Simulation summary

compound & symmetry & case & method & cubic forces at classical thermal displacements percent of harmonic & four phonon percent of heat carrying phonons scattering & tunnelling percent of conductivity \\
\hline
rhombohedral CaBiO3 & #146 & at T = 600 K & r²SCAN & 26 & 11 & 25 \\